Simulation summary

## CsRb2Bi2Cl9 (P-3m1, no. 164)
r2SCAN shifted to the HSE06 gap+SOC results
refractive index at long wavelengths: 1.94
electronic permittivity: 3.77
refractive index at 589 nm: 2.06
birefringence at long wavelengths: 0.010
birefringence at 589 nm: 0.015
Abbe number: 8.2

## C40 TaSi2 (P6422, no. 181)
r2SCAN meta-GGA results
superconducting temperature at other mu star (0.10): 0.72 K
superconducting temperature at other mu star (0.16): 0.00 K

## La3Rh7Pt2 (R-3m)
r2SCAN meta-GGA results
states at the Fermi level per eV per atom of its element (La 5d): 0.26
states at the Fermi level per eV per atom of its element (La 4f): 0.050
states at the Fermi level per eV per atom of its element (Rh 4d): 0.82
states at the Fermi level per eV per atom of its element (Pt 5d): 0.46

## TlTaOI4 (C2, no. 5)
r2SCAN+rVV10 results
computed least direct gap with spin-orbit coupling: 0.95 eV

## Ta2Ni(110) [I4/mcm]/ZnSnF6(01-12) [R-3]
r2SCAN+rVV10 with HSE06 band edges results
remark: this method failed a lab check: a barrier's change between two metals on one substrate
electron barrier: 0.455 eV
hole barrier: 5.87 eV

## Ba6N3H2Br (C2/m, no. 12)
diffusion Monte Carlo on cohesion (with LDA's fixed nodes, against r2SCAN) results
correction by diffusion Monte Carlo to the cohesive energy: -0.10 eV per atom

## RbGdMnS3 (Cmcm)
r2SCAN+rVV10 shifted to the HSE06 gap results
refractive index at 589 nm (along a): 2.34
refractive index at 589 nm (along b): 2.12
refractive index at 589 nm (along c): 2.37

## Zr2Mn3Ga (P63/mmc, no. 194)
r2SCAN meta-GGA results
net magnetic moment: 0.0 μB per atom

## Zr2CoGa3 (Cm, no. 8)
r2SCAN meta-GGA results
largest spin moment within a sphere: 1.31 μB

## CaMo2O4 (Pnma)
r2SCAN+U results
formation energy: -2.4 eV per atom

## Ca2In2O5 (Ima2), holes
r2SCAN+SOC results
highest power factor over relaxation time (300 K): 8.5 ×10¹⁰ W/(m K² s)
highest power factor over relaxation time (600 K): 16 ×10¹⁰ W/(m K² s)
highest power factor over relaxation time (900 K): 22 ×10¹⁰ W/(m K² s)

## Cs3TaTe2S2 (Fmm2)
r2SCAN+rVV10 results
distance to the next valence band: 0.08 eV